First-principles data

PET-MAD-S 1.6 (machine-learned potential) predicts that Cu2ZnGeTe4 in I-42m (-0.75% uniaxial strain along [100]) has a frequency of the lowest Γ-point optical mode (negative values denote imaginary frequencies) of 59.65 cm^-1.

PBEsol predicts that rhombohedral FrBaF3 in R3c, no. 161 has a bulk modulus B of 33 GPa.